Simulation summary

Calculations on orthorhombic K2Li4SbP in Pmm2, No. 25 with DFT-r2SCAN yield an energy of formation of -0.67 eV/atom. Calculations on Am2O2I in C2/m with DFT-r2SCAN yield an elastic constant (C11) of 110 GPa, an elastic constant (C12) of 44.1 GPa, an elastic constant (C13) of 25.6 GPa, an elastic constant (C22) of 101 GPa, an elastic constant (C23) of 28.0 GPa and an elastic constant (C33) of 66.9 GPa. Calculations on monoclinic Fe3Ge2O8 in C2/m, No. 12 with r2SCAN+U yield a net moment of 0.00 μB/atom. With DFT-r2SCAN, we obtain for InGa3Al2P6 in Pmm2 a calculated widest gap near the Fermi level of 1.795 eV and a calculated gap between filled and empty levels of 1.795 eV. Calculations on Sc2TiVO6 in R3 with r2SCAN+U yield a highest phonon frequency of 689 cm-1, a highest longitudinal phonon frequency at gamma of 661 cm-1, a mean phonon frequency of 371 cm-1, a Debye temperature of the mean phonon frequency of 713 K, a widest phonon gap of 0 cm-1 and a zero point energy of 69.1 meV/atom. Calculations on monoclinic Cd4SSe3 in Pm, No. 6 with WC yield a calculated band gap of 0.52 eV. Calculations on chalcopyrite ZnSiP2 in I-42d with AM05 yield an elastic constant C33 of 141 GPa, an elastic constant C44 of 72.3 GPa and an elastic constant C66 of 70.7 GPa. Calculations on monoclinic Ba2GdCl7 in P21/c, No. 14 with r2SCAN+rVV10 yield an energy of formation of -2.91 eV/atom. Calculations on P3121 AlAsO4(0001) covered by P42/mnm TaO2(100) with r2SCAN+rVV10 with HSE06 band edges (remark: this method failed a lab check: a barrier's change between two metals on one substrate) yield an electron barrier of 0.379 eV and a hole barrier of 5.85 eV. Calculations on rhombohedral UBr2F in R3m, No. 160 with r2SCAN+rVV10 shifted to the HSE06 gap yield a refractive index at long wavelengths of 1.95, an electronic permittivity of 3.79, a refractive index at 589 nm of 2.04, a birefringence at long wavelengths of 0.054, a birefringence at 589 nm of 0.119 and an onset of direct absorption at 1 per μm of 2.54 eV. Experiment gives AlP (F-43m) a bulk modulus of 95 GPa. With DFT-r2SCAN, we obtain for AlP in P42/mnm a bulk modulus of 84 GPa. With r2SCAN+rVV10 with HSE06 band edges, we obtain for 1L-MoTe2/1L-MoSeS (remark: this method failed a lab check: barrier for holes) a hole barrier from the lower sheet into the upper of -1.14 eV. With DFT-r2SCAN, we obtain for α-RbN3 a highest phonon frequency of 2157 cm-1, a highest longitudinal phonon frequency at gamma of 2157 cm-1, a mean phonon frequency of 474 cm-1, a Debye temperature of the mean phonon frequency of 910 K, a widest phonon gap of 737 cm-1 and a zero point energy of 88.2 meV/atom. Calculations on tetragonal Zr9Pd11 in I4/m, No. 87 (at p = 8 GPa) with DFT-PBEsol yield a volume of 17.1 Å³/atom. With DFT-HSE06, we obtain for Be_Co in L12 TaCo3 (with 8.33% beryllium) a density of states within about 0.4 eV of the Fermi level of 0.383 states/eV per atom. With MS-B86bl, we obtain for Hg_Tl in cubic NaTl2AlF6 in Fm-3m, No. 225 (1 out of 8) a calculated widest gap near the Fermi level of 3.094 eV and a calculated gap between filled and empty levels of 0.551 eV.